Computed values

Crystal & Symmetry & Theory & Result \\
\hline
Bi$_{2}$CuScS$_{5}$ & #36 & r2SCAN meta-GGA & 11 component of the elastic stiffness tensor in Voigt notation 113 GPa; 12 component of the elastic stiffness tensor in Voigt notation 10.8 GPa; 13 component of the elastic stiffness tensor in Voigt notation 22.2 GPa; 22 component of the elastic stiffness tensor in Voigt notation 24.1 GPa; 23 component of the elastic stiffness tensor in Voigt notation 13.0 GPa; 33 component of the elastic stiffness tensor in Voigt notation 55.6 GPa \\
Pt$_{2}$VS$_{6}$ & #2 & r²SCAN+rVV10 & 44 component of the elastic stiffness tensor in Voigt notation 44.1 GPa; 55 component of the elastic stiffness tensor in Voigt notation 16.1 GPa; 66 component of the elastic stiffness tensor in Voigt notation 18.5 GPa; 14 component of the elastic stiffness tensor in Voigt notation 3.7 GPa; 15 component of the elastic stiffness tensor in Voigt notation -2.7 GPa; 16 component of the elastic stiffness tensor in Voigt notation -2.6 GPa \\